First-principles data

hexagonal YAgO₂ (P6₃/mmc), p-type carriers / r2SCAN with spin–orbit coupling / thermopower S with 1e+18 carriers/cm³ at 300 K 798 uV/K / thermopower S with 1e+19 carriers/cm³ at 300 K 599 uV/K / thermopower S with 1e+20 carriers/cm³ at 300 K 401 uV/K / thermopower S with 1e+21 carriers/cm³ at 300 K 203 uV/K
Li2In2SiS6 (Cc), electrons / r2SCAN with spin–orbit coupling / thermopower S with 1e+18 carriers/cm³ at 300 K -383 uV/K / thermopower S with 1e+19 carriers/cm³ at 300 K -195 uV/K / thermopower S with 1e+20 carriers/cm³ at 300 K -63 uV/K
trigonal PbB₂O₃F₂ (P31m), p-type carriers / r2SCAN with spin–orbit coupling / thermopower S with 1e+18 carriers/cm³ at 300 K 735 uV/K / thermopower S with 1e+19 carriers/cm³ at 300 K 538 uV/K / thermopower S with 1e+20 carriers/cm³ at 300 K 344 uV/K / thermopower S with 1e+21 carriers/cm³ at 300 K 170 uV/K
cubic Pd₂Sc₂O₇ (Fd-3m), conduction electrons / r2SCAN with spin–orbit coupling / thermopower S with 1e+18 carriers/cm³ at 300 K -560 uV/K / thermopower S with 1e+19 carriers/cm³ at 300 K -363 uV/K / thermopower S with 1e+20 carriers/cm³ at 300 K -175 uV/K / thermopower S with 1e+21 carriers/cm³ at 300 K -50 uV/K
orthorhombic La₅B₄N₉ (Pbcm), p-type carriers / r2SCAN with spin–orbit coupling / thermopower S with 1e+18 carriers/cm³ at 300 K 601 uV/K / thermopower S with 1e+19 carriers/cm³ at 300 K 404 uV/K / thermopower S with 1e+20 carriers/cm³ at 300 K 214 uV/K / thermopower S with 1e+21 carriers/cm³ at 300 K 70 uV/K
rhombohedral La₂GeI₂ (R-3m), p-type carriers / r2SCAN with spin–orbit coupling (remark: The undoped crystal's own electrons and holes change the coefficient by 10 μV/K or more up to 10¹⁹ per cm³ at 600 K and up to 10²⁰ at 900 K, and the second set's often at heavier doping and lower temperature too. Those values, of which some even have their sign reversed, hang on the gap, and on giving electrons and holes the same relaxation time. r2SCAN usually makes a gap too narrow. HSE06 gives these bands a gap of 0.60 eV) / thermopower S with 1e+18 carriers/cm³ at 300 K 668 uV/K / thermopower S with 1e+19 carriers/cm³ at 300 K 472 uV/K / thermopower S with 1e+20 carriers/cm³ at 300 K 291 uV/K / thermopower S with 1e+21 carriers/cm³ at 300 K 131 uV/K
monoclinic AgSn₂As₃ (Cc), p-type carriers / HSE06 with spin–orbit coupling / thermopower S with 1e+18 carriers/cm³ at 300 K 77 uV/K / thermopower S with 1e+19 carriers/cm³ at 300 K 167 uV/K / thermopower S with 1e+20 carriers/cm³ at 300 K 60 uV/K / thermopower S with 1e+21 carriers/cm³ at 300 K 24 uV/K
tetragonal Ba₅Sb₂O₂ (P4/mmm), conduction electrons / r2SCAN with spin–orbit coupling (remark: The undoped crystal's own electrons and holes change the coefficient by 10 μV/K or more up to 10¹⁸ per cm³ at 600 K and up to 10¹⁹ at 900 K, and the second set's often at heavier doping and lower temperature too. Those values hang on the gap, and on giving electrons and holes the same relaxation time. r2SCAN usually makes a gap too narrow. HSE06 gives these bands a gap of 0.68 eV) / thermopower S with 1e+18 carriers/cm³ at 300 K -339 uV/K / thermopower S with 1e+19 carriers/cm³ at 300 K -161 uV/K / thermopower S with 1e+20 carriers/cm³ at 300 K -52 uV/K